Computed values

crystal & space group & method & cell volume V [Å³] & number of atoms in the cell \\
\hline
TaWNb2C4 & P3m1 & r²SCAN+SOC & 89.87 & 8 \\